calcium tin sulfide (Ca2SnS3) in No. 71
functional: r²SCAN
stiffness matrix element C44: 25.1 GPa
stiffness matrix element C55: 56.3 GPa
stiffness matrix element C66: 25.5 GPa

C12H32Cl2CuN4O8 in No. 2
functional: r²SCAN+rVV10
stiffness matrix element C44: 4.0 GPa
stiffness matrix element C55: 5.0 GPa
stiffness matrix element C66: 6.3 GPa
stiffness matrix element C14: 1.7 GPa
stiffness matrix element C15: -0.3 GPa
stiffness matrix element C16: 0.7 GPa

Mg2Te3O8 in C2/c
functional: r²SCAN
stiffness matrix element C46: -1.2 GPa

intermetallic SrRhAuGa2 in No. 129
functional: r²SCAN
stiffness matrix element C11: 134 GPa
stiffness matrix element C12: 60.1 GPa
stiffness matrix element C13: 69.8 GPa
stiffness matrix element C33: 108 GPa
stiffness matrix element C44: 34.4 GPa
stiffness matrix element C66: 40.2 GPa

V2MgAg2BaO8 in No. 147
functional: r²SCAN
stiffness matrix element C11: 159 GPa
stiffness matrix element C12: 84.7 GPa
stiffness matrix element C13: 59.5 GPa
stiffness matrix element C33: 122 GPa
stiffness matrix element C44: 34.9 GPa
stiffness matrix element C14: -6.0 GPa

intermetallic YTaPt6 in No. 123
functional: r²SCAN
stiffness matrix element C11: 340 GPa
stiffness matrix element C12: 170 GPa
stiffness matrix element C13: 167 GPa
stiffness matrix element C33: 333 GPa
stiffness matrix element C44: 112 GPa
stiffness matrix element C66: 123 GPa

copper(II) tetrafluoroborate in No. 12
functional: r²SCAN+rVV10
stiffness matrix element C11: 28.5 GPa
stiffness matrix element C12: 11.7 GPa
stiffness matrix element C13: 18.0 GPa
stiffness matrix element C22: 18.1 GPa
stiffness matrix element C23: 19.2 GPa
stiffness matrix element C33: 52.4 GPa

LaYS2 in R-3m
functional: r²SCAN
stiffness matrix element C11: 150 GPa
stiffness matrix element C12: 43.1 GPa
stiffness matrix element C13: 77.5 GPa
stiffness matrix element C33: 122 GPa
stiffness matrix element C44: 73.0 GPa
stiffness matrix element C14: 32.3 GPa